DFT results

compound & space group & theory & result & observed \\
\hline
monoclinic C$_{15}$H$_{16}$N$_{2}$O$_{5}$ & P2$_{1}$ & r2SCAN+rVV10 & distance to the convex hull 249 meV/atom; atomization energy per atom 4.91 eV/atom; D$_{calc}$ 1.48 g/cc & - \\
monoclinic Na$_{2}$S$_{2}$O$_{3}$ (disodium thiosulfate) & P2$_{1}$/c & DFT-r2SCAN & distance to the convex hull 44 meV/atom; atomization energy per atom 3.95 eV/atom; D$_{calc}$ 2.41 g/cc & density 2.3 g/cm³ \\
monoclinic Ba1 Cl6 Ir1 & C2/c & r2SCAN+rVV10 & distance to the convex hull 0.0 meV/atom; atomization energy per atom 3.79 eV/atom; D$_{calc}$ 4.29 g/cc; formation energy per atom including spin-orbit coupling -1.590 eV/atom & - \\
monoclinic Cr2 Na2 Se6 U1 & C2/m & DFT-r2SCAN & distance to the convex hull 8 meV/atom; atomization energy per atom 3.93 eV/atom; D$_{calc}$ 5.37 g/cc; formation energy per atom including spin-orbit coupling -1.227 eV/atom & - \\
orthorhombic NaNbO$_{3}$ (sodium niobium oxide) & Pmc2$_{1}$ & DFT-r2SCAN & distance to the convex hull 0.0 meV/atom; atomization energy per atom 5.95 eV/atom; D$_{calc}$ 4.58 g/cc & NaNbO3 (orthorhombic, Pbcm): density 4.55 g/cm³ \\
cubic Cl8 Mg1 Tl6 & Fm-3m & r2SCAN+rVV10 & distance to the convex hull 58 meV/atom; atomization energy per atom 3.13 eV/atom; D$_{calc}$ 5.16 g/cc; formation energy per atom including spin-orbit coupling -1.297 eV/atom & - \\
monoclinic Al2 As4 Ba2 Sr1 & C2/m & r2SCAN+rVV10 & distance to the convex hull 25 meV/atom; atomization energy per atom 4.06 eV/atom; D$_{calc}$ 4.73 g/cc & - \\
trigonal O6 Te1 Ti1 Zn1 & P-31c & DFT-r2SCAN & distance to the convex hull 44 meV/atom; atomization energy per atom 4.73 eV/atom; D$_{calc}$ 5.59 g/cc; formation energy per atom including spin-orbit coupling -1.893 eV/atom & - \\
monoclinic Cr1 Na2 S4 U1 & P2/m & DFT-r2SCAN & distance to the convex hull 50 meV/atom; atomization energy per atom 4.34 eV/atom; D$_{calc}$ 4.54 g/cc & - \\
monoclinic Fr1 O8 Ru1 S2 & C2/m & DFT-r2SCAN & distance to the convex hull 0.0 meV/atom; D$_{calc}$ 4.56 g/cc; formation energy per atom including spin-orbit coupling -1.488 eV/atom & - \\
Ac2SiBr2 & P-3m1 & r2SCAN+rVV10 & distance to the convex hull 0.0 meV/atom; atomization energy per atom 4.70 eV/atom; D$_{calc}$ 5.91 g/cc; formation energy per atom including spin-orbit coupling -1.598 eV/atom & - \\
triclinic C$_{28}$H$_{20}$N$_{2}$ & P-1 & r2SCAN+rVV10 & distance to the convex hull 199 meV/atom; atomization energy per atom 5.39 eV/atom; D$_{calc}$ 1.36 g/cc & - \\